Interstitial O in kyawthuite (BiSbO4) in C2/c was studied in r2SCAN with HSE06 band edges, where its zero-phonon energy for hole capture at a centre of charge -2 equals 2.34 eV, its Franck–Condon shift for hole capture at charge -2 equals 1.19 eV, its avg. phonon energy (h⁺ capture at q = -2) equals 30 meV, its lower bound on the electron–phonon coupling strength (Huang–Rhys S) for hole capture at defect charge -2 equals 39.3, its ΔEb (classical, nonradiative hole capture, q = -2) equals 0.28 eV and its emission peak energy for radiative hole capture in charge state -2 equals 1.16 eV.